DFT results

r²SCAN+rVV10 gives P63mc ZnS(10-10) [4H polytype] on Fdd2 Au2O3(100) a work of separation (WoS) of 1.55 J m-2, a shortest interatomic distance across the interface of 1.92 Å and an interface dipole barrier of -0.662 eV.
r²SCAN predicts that Cu₇YO₁₂ (space group Im3̄) has a D_calc of 6.39 g/cm³, an energy relative to competing phases of 24 meV per atom and a cohesive energy of 4.31 eV atom⁻¹.
r²SCAN gives AuPdLi (space group Imma) (periodic 1/1 multilayer) a ΔHf of -0.3 eV atom⁻¹.
r²SCAN gives a (010)-oriented surface of MgLaNaTeO₆ (space group Pc) a surface IP of 6.6 eV.
r²SCAN gives Ga₂MgP₂ (space group P6₃/mmc) a σ_abs/V for a small spherical nanoparticle in water at λ = 400–700 nm of 2.5 μm²/μm³ and a σ_abs/V for a small spherical nanoparticle in water at λ = 700–1350 nm of 0.18 μm²/μm³.
r²SCAN predicts that LaRb₃As₂O₆ (space group P3̄m1) has a distance to the convex hull of 0.0 meV per atom, a cohesive energy of 4.59 eV atom⁻¹ and a D_calc of 4.44 g/cm³.
r²SCAN gives CuZrHfMg (space group P4mm) an electric field gradient Vzz at Cu of -1.23 ×10²¹ V/m², a (Vxx − Vyy)/Vzz at the Cu site of 0.00, a magnitude of the Cu quadrupole coupling constant of 6.54 MHz and a frequency of the uppermost Cu NQR line of 3.27 MHz.
r²SCAN+U shifted to the HSE06 gap predicts that AmGe₂VO₇ (space group C2) has a direct absorption edge (α = 1 μm⁻¹) of 2.91 eV, a calculated offset of the absorption onset above the band gap of 0.08 eV, a direct absorption edge (α = 10 μm⁻¹) of 3.23 eV, a linear absorption coefficient (direct transitions, 589 nm) of 0.00 per μm and a maximum theoretical PV efficiency for a 0.5-micrometer-thick absorber (direct absorption only) of 5.1 %.
r²SCAN+rVV10 gives CuSm₂CsSe₄ (space group Cmcm) a specific heat cv at 298 K of 0.238 J/(g K).
r²SCAN predicts that Rh2InSn (space group I4/mmm) has an average Bader volume per Rh atom of 17.8 Å³, an average Bader volume per In atom of 14.8 Å³ and an average Bader volume per Sn atom of 16.3 Å³.
HSEsol gives TbAgTe2 (space group P-421m) (at 1 GPa) a V/N of 28 Å³ per atom.
HSE06+D3(BJ) gives InGaSSe (space group R3m) (-1% biaxial strain in the (0001) plane) a calculated VBM–CBM gap of 1.7 eV.